Simulation summary

According to r²SCAN, ScNiRhPd in Pmmm has a 4d-projected electron count per Pd site in the occupied bands of 9.3 and an occupied Pd 4d band centre relative to E_F of -3.41 eV.
At the r²SCAN level, the strontium niobium oxide Sr5Nb4O15 in P-3m1, No. 164 shows a formation energy of -3.20 eV per atom.
At the HSE level, electrons in the conduction band of NdAgPb intermetallic in P6_3mc, No. 186 shows a Seebeck coefficient α for a doping density of 1e+18/cm³ at 600 K of -26 μV/K, a Seebeck coefficient α for a doping density of 1e+19/cm³ at 600 K of -26 μV/K, a Seebeck coefficient α for a doping density of 1e+20/cm³ at 600 K of -28 μV/K and a Seebeck coefficient α for a doping density of 1e+21/cm³ at 600 K of -31 μV/K.
According to r²SCAN+U, CoCr3(PO4)4 in Pm has a formation energy of -2.31 eV per atom.
At the r²SCAN+rVV10 level, the (221) surface plane of lithium copper antimonide Li2CuSb in F-43m, No. 216 (remark: may be polar) shows a γ_surf of 0.73 J m-2.
At the r²SCAN+D3(BJ) level, SnPt2S4Se2 in P3m1, No. 156 shows a formation energy of -0.48 eV per atom.
At the r²SCAN+U level, ErNiNpO6 in P-31c shows a M_tot (excl. 4f) of 0.00 μB per formula unit.
At the r²SCAN+SOC level, Fe7Ni intermetallic in Im-3m, No. 229 shows a Ni orbital magnetic moment (spin quantization axis along a) of 0.063 Bohr magnetons.
Measurements on NpFe2 (Fd-3m) find a saturation moment per atom of 0.867 μB (cubic Laves phase (MgCu2 type), magnetization). According to r²SCAN-L, NpFe2 intermetallic in Fd-3m, No. 227 has a net magnetization of 0.62 Bohr magnetons per atom.
At the r²SCAN level, CeAgAuGa2 intermetallic in P4/nmm, No. 129 (remark: doubtful) shows an atomic volume of 20.6 Å³/atom.
At the r²SCAN with HSE06's shift level, a-Ta0.4Ge0.32W0.28Ox (remark: a learned potential made the glass) shows a calculated Tauc optical gap of 4.321 eV and a RI at 633 nm of 1.866.
According to r²SCAN, Ta2NbBe9 intermetallic in R-3m, No. 166 has an electronic density of states N(E_F) with SO coupling of 0.26 per eV per atom and an atomisation energy per atom including spin-orbit effects of 4.91 eV per atom.